{"compound": "Pt2CuAl", "space_group": "P2/m", "method": "DFT (PBEsol)", "formation energy [eV/atom]": -0.50}
{"compound": "Cu2AuAsSe4", "space_group": "I-42m", "method": "DFT (r2SCAN)", "volume [Å³/atom]": 22.6}
{"compound": "SrCu2Ga3", "space_group": "Cmcm", "method": "DFT (r2SCAN)", "remark": "metallic, and in good metals electrons carry most of the heat", "bulk over shear modulus": 1.59, "longitudinal sound speed [km/s]": 4.70, "transverse sound speed [km/s]": 2.75, "mean sound speed [km/s]": 3.05, "Debye temperature [K]": 347, "minimum lattice thermal conductivity [W/(m K)]": 0.83}
{"compound": "Mg4Nb2O9 (0001) (P-3c1) on top of CdTe (111)B (F-43m)", "method": "r2SCAN+rVV10", "work of separation [J/m²]": 0.748, "shortest distance across [Å]": 2.23, "interface dipole [eV]": -0.489}
{"compound": "ordered In0.625Ga0.375As", "space_group": "Pm, no. 6", "system": "neutral V_In (site 4 of 5), 32-atom cell, μ_i = μ_i(pure element)", "method": "WC", "remark": "doubtful: it includes the strain energy of another functional's geometry", "formation energy [eV]": 3.09}
{"compound": "CeSbOS2", "space_group": "P21/m, no. 11", "method": "r2SCAN+rVV10", "mean Bader charge (Ce) [e]": 2.12, "mean Bader charge (Sb) [e]": 1.15, "mean Bader charge (O) [e]": -1.29, "mean Bader charge (S) [e]": -0.99}
{"compound": "Sr2PtSn6", "space_group": "Amm2, no. 38", "method": "DFT (r2SCAN)", "states at the Fermi level [per eV per atom]": 0.37}
{"compound": "C8H18N2Se4", "space_group": "C2/m, no. 12", "method": "optB88-vdW", "remark": "doubtful: it includes the strain energy of another functional's geometry", "formation energy [eV/atom]": -0.06}